First-principles data

Task: estimate the hybrid DFT (HSE06) result for O-site Cl in polonium dioxide in No. 225.
Answer: charge-state transition level (1+/0) referenced to the VBM 2.58 eV and charge-state transition level (1+/0) under the CBM 0.00 eV

Q: What does r2SCAN with HSE06 band edges give for a Se antisite on the Zn site in zinc gallium selenide in No. 111?
A: The charge-state transition level (2+/1+) referenced to the VBM is 0.37 eV, the charge-state transition level (2+/1+) under the CBM is 1.80 eV, the charge-state transition level (1+/0) referenced to the VBM is 0.73 eV, the charge-state transition level (1+/0) under the CBM is 1.44 eV, the charge-state transition level (0/1−) referenced to the VBM is 1.70 eV and the charge-state transition level (0/1−) under the CBM is 0.47 eV.

Q: What does r2SCAN+rVV10 with HSE06 band edges give for a Ti vacancy in TiGeTe₆ in No. 12 (remark: further charges may be stable)?
A: The charge-state transition level (2−/4−) referenced to the VBM is 0.53 eV and the charge-state transition level (2−/4−) under the CBM is 0.03 eV.

Q: What does r2SCAN with HSE06 band edges give for C on O's site in CaTe3O8 in C2/c (site 8f at 0.1 0.24 0.12)?
A: The charge-state transition level (4+/2+) referenced to the VBM is 1.09 eV and the charge-state transition level (4+/2+) under the CBM is 2.61 eV.

Q: What does DD-RSH-CAM give for N on Al's site in Al5C3N in P63mc (site 2b at 1/3 2/3 0.89) (remark: further charges may be stable)?
A: The charge-state transition level (0/1−) referenced to the VBM is 1.72 eV, the charge-state transition level (0/1−) under the CBM is 0.17 eV, the charge-state transition level (1−/2−) referenced to the VBM is 1.79 eV and the charge-state transition level (1−/2−) under the CBM is 0.10 eV.

Q: What does r2SCAN with HSE06 band edges give for a Lu interstitial in Lu₃ScO₆ in No. 148?
A: The charge-state transition level (3+/2+) referenced to the VBM is 3.77 eV, the charge-state transition level (3+/2+) under the CBM is 2.18 eV, the charge-state transition level (2+/1+) referenced to the VBM is 4.26 eV, the charge-state transition level (2+/1+) under the CBM is 1.69 eV, the charge-state transition level (1+/0) referenced to the VBM is 5.40 eV and the charge-state transition level (1+/0) under the CBM is 0.55 eV.

Task: estimate the hybrid DFT (HSE06) result for an O antisite on the P site in Ba₃(BO₃)P in No. 194.
Answer: charge-state transition level (1+/0) referenced to the VBM 1.37 eV, charge-state transition level (1+/0) under the CBM 0.90 eV, charge-state transition level (0/1−) referenced to the VBM 1.97 eV and charge-state transition level (0/1−) under the CBM 0.29 eV

Task: estimate the hybrid DFT (HSE06) result for F on S's site in tetragonal SiS2 in I-42d.
Answer: charge-state transition level (1+/0) referenced to the VBM 2.08 eV, charge-state transition level (1+/0) under the CBM 2.13 eV, charge-state transition level (0/1−) referenced to the VBM 2.98 eV and charge-state transition level (0/1−) under the CBM 1.23 eV

Task: estimate the DD-RSH-CAM result for a F vacancy in titanite-type CaAlSiO₄F.
Answer: charge-state transition level (1+/0) referenced to the VBM 6.10 eV, charge-state transition level (1+/0) under the CBM 3.52 eV, charge-state transition level (0/1−) referenced to the VBM 6.77 eV and charge-state transition level (0/1−) under the CBM 2.85 eV

Q: What does hybrid DFT (HSE06) give for interstitial H in NaPrO₂ in No. 141 (remark: 4f levels left out)?
A: The charge-state transition level (1+/1−) referenced to the VBM is 3.58 eV and the charge-state transition level (1+/1−) under the CBM is 1.15 eV.

Q: What does PBE0 give for Cl on O's site next to interstitial O in monoclinic ZrO2 in P21/c (remark: Cl_O–O_i(+5) has rearranged away from the named sites; the host may rearrange around Cl_O–O_i(+5); Cl_O–O_i(+5) may not be converged; Cl_O–O_i(+3) has rearranged away from the named sites)?
A: The charge-state transition level (5+/3+) referenced to the VBM is 0.73 eV.

Q: What does hybrid DFT (HSE06) give for Ge-site As in GeSi₇ in No. 215?
A: The charge-state transition level (1+/0) referenced to the VBM is 0.93 eV and the charge-state transition level (1+/0) under the CBM is 0.03 eV.

Task: estimate the hybrid DFT (HSE06) result for Li on Zn's site in Zn2TeSe in P-4m2.
Answer: charge-state transition level (0/1−) referenced to the VBM 0.07 eV and charge-state transition level (0/1−) under the CBM 1.91 eV

Q: What does hybrid DFT (HSE06) give for O-site N in Rb₄ThMo₄O₁₆ in No. 15 (site (0.06, 0.44, 0.37), multiplicity 8, Wyckoff letter f)?
A: The charge-state transition level (3+/2+) referenced to the VBM is 0.28 eV, the charge-state transition level (3+/2+) under the CBM is 4.87 eV, the charge-state transition level (2+/1+) referenced to the VBM is 1.30 eV, the charge-state transition level (2+/1+) under the CBM is 3.84 eV, the charge-state transition level (1+/1−) referenced to the VBM is 2.22 eV and the charge-state transition level (1+/1−) under the CBM is 2.92 eV.

Q: What does r2SCAN with HSE06 band edges give for an Ir antisite on the Ga site in BiGaIr₂S₆ in No. 11 (remark: further charges may be stable)?
A: The charge-state transition level (3−/4−) referenced to the VBM is 1.48 eV and the charge-state transition level (3−/4−) under the CBM is 0.17 eV.

Task: estimate the hybrid DFT (HSE06) result for F-site S in Sr₃B₆O₁₁F₂ in No. 4 (Wyckoff site 2a, x = 0.37, y = 0.92, z = 0.39).
Answer: charge-state transition level (0/1−) referenced to the VBM 2.85 eV and charge-state transition level (0/1−) under the CBM 4.39 eV

Task: estimate the hybrid DFT (HSE06) result for the C-C pair (C_O–C_O) in bixbyite indium(III) oxide (remark: C_O–C_O(+6) may not be converged; a level of C_O–C_O may be missing).
Answer: charge-state transition level (6+/4+) referenced to the VBM 0.49 eV and charge-state transition level (6+/4+) under the CBM 2.12 eV

Q: What does hybrid DFT (HSE06) give for Hf-site B in amorphous O₆₃.₆₄La₁₈.₁₈Hf₁₈.₁₈ (mean of the individual site values) (remark: this method failed its lab check; a learned potential made the glass; the carrier often lies away from the defect)?
A: The charge-state transition level (0/1−) referenced to the VBM is 0.94 eV and the charge-state transition level (0/1−) under the CBM is 4.39 eV.

Q: What does r2SCAN with HSE06 band edges give for Mg vacancy in Cu2MgSiS4 in Pmn21 (remark: further charges may be stable)?
A: The charge-state transition level (0/1−) referenced to the VBM is 0.15 eV, the charge-state transition level (0/1−) under the CBM is 2.91 eV, the charge-state transition level (1−/2−) referenced to the VBM is 0.51 eV and the charge-state transition level (1−/2−) under the CBM is 2.56 eV.

Task: estimate the hybrid DFT (HSE06) result for an Al interstitial in Ca₃Al₂As₄ in No. 15.
Answer: charge-state transition level (0/1−) referenced to the VBM 1.30 eV and charge-state transition level (0/1−) under the CBM 0.43 eV

Task: estimate the DD-RSH-CAM result for a Te vacancy in KNaTe in No. 62 (remark: further charges may be stable).
Answer: charge-state transition level (2+/1+) referenced to the VBM 1.69 eV, charge-state transition level (2+/1+) under the CBM 2.11 eV, charge-state transition level (1+/0) referenced to the VBM 2.60 eV and charge-state transition level (1+/0) under the CBM 1.19 eV

Q: What does DD-RSH-CAM give for Na-site Eu in Na₂PbI₄ in No. 65?
A: The charge-state transition level (3−/4−) referenced to the VBM is 4.32 eV and the charge-state transition level (3−/4−) under the CBM is 0.07 eV.

Q: What does hybrid DFT (HSE06) give for a Hf antisite on the Si site in zircon-type hafnium silicate?
A: The charge-state transition level (0/2−) referenced to the VBM is 6.56 eV, the charge-state transition level (0/2−) under the CBM is 0.68 eV, the charge-state transition level (2−/4−) referenced to the VBM is 7.18 eV and the charge-state transition level (2−/4−) under the CBM is 0.06 eV.

Q: What does DFT (r2SCAN) give for Au on Si's site next to interstitial F in diamond cubic Si in Fd-3m?
A: The charge-state transition level (2+/1+) referenced to the VBM is -0.03 eV, the charge-state transition level (1+/0) referenced to the VBM is 0.21 eV and the charge-state transition level (0/1−) referenced to the VBM is 0.67 eV.

Q: What does hybrid DFT (HSE06) give for S-site Cl in germanium disulfide in No. 137?
A: The charge-state transition level (1+/0) referenced to the VBM is 1.44 eV, the charge-state transition level (1+/0) under the CBM is 0.83 eV, the charge-state transition level (0/1−) referenced to the VBM is 1.62 eV and the charge-state transition level (0/1−) under the CBM is 0.64 eV.

Task: estimate the hybrid DFT (HSE06) result for interstitial H in Cd₂SnGeP₄ in No. 82.
Answer: charge-state transition level (1+/0) referenced to the VBM 1.40 eV and charge-state transition level (1+/0) under the CBM 0.00 eV

Task: estimate the hybrid DFT (HSE06) result for Se-site Br in Ba₂TeSe₂ in No. 139 (remark: further charges may be stable).
Answer: charge-state transition level (1+/1−) referenced to the VBM 1.31 eV and charge-state transition level (1+/1−) under the CBM 0.66 eV

Task: estimate the DD-RSH-CAM result for a Sb antisite on the Ga site in Ga₈SbAs₇ in No. 216 (crystallographic site 16e, x/a = 0.62, y/b = 0.62, z/c = 0.62) (remark: further charges may be stable).
Answer: charge-state transition level (2+/1+) referenced to the VBM 0.57 eV, charge-state transition level (2+/1+) under the CBM 0.45 eV, charge-state transition level (1+/0) referenced to the VBM 0.88 eV and charge-state transition level (1+/0) under the CBM 0.14 eV

Q: What does PBE0 give for the Zn-Ge pair (Zn_Al–Ge_Al) in 2H-aluminum nitride?
A: The charge-state transition level (1+/0) referenced to the VBM is 0.78 eV and the charge-state transition level (0/2−) referenced to the VBM is 5.57 eV.

Task: estimate the DFT (r2SCAN) result for Y-site Au in amorphous O₆₀Y₄₀ (mean of the individual site values) (remark: the same calculation in HSE06 failed its lab check; a learned potential made the glass).
Answer: charge-state transition level (1+/0) referenced to the VBM 0.39 eV, charge-state transition level (0/1−) referenced to the VBM 1.89 eV, charge-state transition level (1−/2−) referenced to the VBM 1.37 eV and charge-state transition level (0/2−) referenced to the VBM 1.63 eV

Task: estimate the hybrid DFT (HSE06) result for vanadium-site Si in NaVO₂F₂ in No. 4.
Answer: charge-state transition level (2+/1+) referenced to the VBM 1.62 eV, charge-state transition level (2+/1+) under the CBM 2.24 eV, charge-state transition level (1+/0) referenced to the VBM 2.04 eV, charge-state transition level (1+/0) under the CBM 1.82 eV, charge-state transition level (0/1−) referenced to the VBM 2.91 eV and charge-state transition level (0/1−) under the CBM 0.95 eV

Task: estimate the r2SCAN+rVV10 with HSE06 band edges result for Sb-site Te in YSbSe₃ in No. 11.
Answer: charge-state transition level (1+/0) referenced to the VBM 0.64 eV, charge-state transition level (1+/0) under the CBM 0.70 eV, charge-state transition level (0/1−) referenced to the VBM 0.66 eV and charge-state transition level (0/1−) under the CBM 0.67 eV